compound & symmetry & theory & occupied Bi 6p band centre relative to E$_{F}$ [eV] \\
\hline
SrIn$_{8}$Bi$_{6}$ & R$\bar{3}$, no. 148 & r²SCAN+rVV10 & -2.85 \\